Computed values

We ran r2SCAN+D3(BJ) on monoclinic C2H3AuClN (P21/m) and found that its unit cell volume is 219.8 Å³, its number of atoms in the cell is 16 and its volume per atom is 13.74 Å³. When tetragonal SiC (P-4m2) is calculated with r²SCAN, the unit cell volume is 84.66 Å³ and the number of formula units Z is 4. We ran PET-OMAD-S (machine-learned potential) on tetragonal rubidium aluminum hydride Rb2AlH5 (P4/mmm) and found that its unit cell volume (Z = 1) is 134.6 Å³. When half-Heusler ErPtSb is calculated with GGA-PBEsol, the unit cell volume is 277.4 Å³ and the number of atoms in the cell is 12. When triclinic Si6Ge5C (P1) is calculated with GFN1-xTB (tight binding), the unit cell volume is 250.6 Å³ and the number of formula units Z is 1. When In2GaAlN4 (R3m) is calculated with r2SCAN+SOC, the unit cell volume (hexagonal axes) is 316.3 Å³ and the number of formula units Z is 3. When Y2MgTe4 (R-3m) is calculated with r2SCAN+rVV10, the unit cell volume (hexagonal axes, 21 atoms) is 674.1 Å³. When Nb6Mo2WPt3 (Immm) is calculated with SG4, the unit cell volume (24 atoms) is 393.1 Å³. We ran MACE-MPA-0 (machine-learned potential) on monoclinic intermetallic Pt2Pd2Co5 (C2/m) and found that its unit cell volume (Z = 2) is 237.5 Å³. We ran OFR2 on tetragonal strontium iridium arsenide SrIr2As2 (I4/mmm) and found that its unit cell volume is 198.2 Å³, its number of formula units Z is 2 and its volume per atom is 19.82 Å³. We ran HSEsol on cubic intermetallic Cr3Fe (Pm-3n) (remark: doubtful) and found that its unit cell volume (Z = 2) is 84.16 Å³. We ran MACE-MPA-0 (machine-learned potential) on tetragonal intermetallic Fe5Pt3 (I-4m2) and found that its unit cell volume (Z = 2) is 218.0 Å³. When orthorhombic InAl4AsSb4 (Imm2) is calculated with PET-OMat-S (machine-learned potential), the unit cell volume is 599.2 Å³ and the number of atoms in the cell is 20. When trigonal intermetallic La2Ir (P-3m1) is calculated with GGA-PBEsol, the unit cell volume is 99.99 Å³ and the number of formula units Z is 1. When AlInGa2P3As (Pm) is calculated with GFN1-xTB (tight binding), the unit cell volume is 184.2 Å³ and the number of atoms in the cell is 8. We ran PET-OMat-S (machine-learned potential) on proustite Ag3AsS3 and found that its unit cell volume (hexagonal axes, 42 atoms) is 954.9 Å³.